Computed values

formula; space group; theory; result
LaTlO3; P63/mmc; r2SCANh; cell volume V (Z = 2) 164.0 Å³
HfTaSi; Pnma; AM05; cell volume V (12 atoms) 205.6 Å³